{"formula": "InAlTeO6", "sg": "P-31c, no. 163", "case": "300 K", "xc": "r2SCAN meta-GGA", "cubic forces at classical thermal displacements percent of harmonic": 12, "four phonon percent of heat carrying phonons scattering": 3, "tunnelling percent of conductivity": 2}
{"formula": "Mg6NiO8", "sg": "Fm-3m, no. 225", "case": "300 K", "xc": "r2SCAN+U", "cubic forces at classical thermal displacements percent of harmonic": 13, "four phonon percent of heat carrying phonons scattering": 4, "tunnelling percent of conductivity": 4}
{"formula": "Cs3Nb2Cl9", "sg": "P63/mmc, no. 194", "case": "300 K", "xc": "r2SCAN+rVV10", "cubic forces at classical thermal displacements percent of harmonic": 21, "four phonon percent of heat carrying phonons scattering": 13, "tunnelling percent of conductivity": 19}
{"formula": "Ba3MgIr2O9", "sg": "P-3m1, no. 164", "case": "600 K", "xc": "r2SCAN meta-GGA", "cubic forces at classical thermal displacements percent of harmonic": 23, "four phonon percent of heat carrying phonons scattering": 9, "tunnelling percent of conductivity": 11}